Compound & Space group & System & Theory & Result \\
\hline
rhombohedral Sr6P3N & R-3 & temp. 300 K & r²SCAN+rVV10 & a-axis phonon thermal conductivity κph 2.5 W m⁻¹ K⁻¹; lattice thermal conductivity along the b axis 2.5 W m⁻¹ K⁻¹; κL along c 2.4 W m⁻¹ K⁻¹ \\
tetragonal LaHO (lanthanum hydride oxide) & P4/nmm & temp. 300 K & DFT-r2SCAN & a-axis phonon thermal conductivity κph 13 W m⁻¹ K⁻¹; lattice thermal conductivity along the b axis 13 W m⁻¹ K⁻¹; κL along c 11 W m⁻¹ K⁻¹ \\
monoclinic BaSiO3 (barium metasilicate) & C2/c & temp. 600 K & DFT-r2SCAN & lattice thermal conductivity 1.4 W m⁻¹ K⁻¹; lattice contribution to thermal conductivity in the isotopically pure limit 1.4 W m⁻¹ K⁻¹; phonon thermal conductivity κph in grains of size 100 nm 1.2 W m⁻¹ K⁻¹; thermal diffusivity due to phonons 0.67 mm²/s; isochoric heat capacity per unit volume 2.15 MJ/(m³ K); Cv-weighted anharmonic phonon linewidth as % of frequency 4.5 \\
monoclinic Gd5Ru2O12 & C2/m & temp. 600 K & DFT-r2SCAN & lattice thermal conductivity 4.7 W m⁻¹ K⁻¹; lattice contribution to thermal conductivity in the isotopically pure limit 4.8 W m⁻¹ K⁻¹; phonon thermal conductivity κph in grains of size 100 nm 3.5 W m⁻¹ K⁻¹; thermal diffusivity due to phonons 1.7 mm²/s; isochoric heat capacity per unit volume 2.86 MJ/(m³ K); Cv-weighted anharmonic phonon linewidth as % of frequency 2.9 \\